[r²SCAN] Y2Be3Si9O24 (space group P6/m, No. 175): formation energy = -3.1 eV/atom
[r²SCAN+rVV10] K2Cu2ZrS4 (space group C2/m, No. 12): formation energy = -1.3 eV/atom